Computed values

formula; space group; method; theoretical lowest direct bandgap [eV]
Ce2OSBr2; Pmc21; r2SCAN+rVV10; 0.42